LiAlSCl2 (Cc) | r²SCAN | magnetic moment per formula unit 0.00 μB
Fe₃Ni₄Ir (C2/m) | r²SCAN | total magnetic moment 12.44 μB/formula unit
Ca₃AlSb₃ (Pnma) | HSE | total magnetic moment per formula unit 0.00 μB
CuZnGeO4 (P21/c) | HSE (remark: the magnetic order is undecided) | net moment m per formula unit 0.00 μB
PbLaFe₂O₆ (R32) | AM05 (remark: another spin order may be lower) | net magnetic moment 6.41 μB per formula unit
ThAsPo3 (P4/nmm) | r2SCAN+rVV10 | magnetic moment 0.00 μB per formula unit
LiCr₂WO₆ (R3) | r²SCAN (remark: the magnetic order is undecided) | magnetic moment per formula unit 0.00 μB
SrFeAlSe₄ (P4/nbm) | WC (remark: another spin order may be lower) | total spin moment 4.56 μB/formula unit
Li₂BaGeSe₄ (I4̄2m) | HSE | net moment 0.00 μB/formula unit
GaAl₁₅Sb₁₆O₄₈ (R3) | optB86b-vdW | net moment m per formula unit 0.00 μB
HFeO2 (Pmn21) | TPSS (remark: other calculations of this phase find no net moment) | total magnetic moment 1.00 μB per formula unit
manganese diantimonide (MnSb₂) (I4/mcm) | HSEsol (remark: other calculations of this phase find no net moment) | net moment per formula unit 3.74 μB
FeSb₃O₈ (Amm2) | r2SCAN+U (remark: the magnetic order is undecided) | total magnetic moment 0.27 μB per formula unit
KLa₂Ga₃GeAs₄O₂ (P2₁/m) | HSE | total magnetic moment 0.00 μB/formula unit
perovskite NaCoF₃ | r2SCAN+U | net moment per formula unit 0.00 μB
Hf₂MnOs₃ (R3̄m) | GGA-PBEsol (remark: another spin order may be lower) | total spin moment 1.98 μB/formula unit